compound & symmetry & theory & result \\
\hline
FePtSi & P6$_{3}$/mmc, hexagonal & DFT-r2SCAN & mean atomic volume 13 A^3/atom \\
ordered Rb$_{0.5}$Cs$_{0.25}$K$_{0.25}$AgS & C2/m, monoclinic & DFT-PBEsol & frequency of the lowest Γ-point optical mode (negative values denote imaginary frequencies) 45.33 cm-1 \\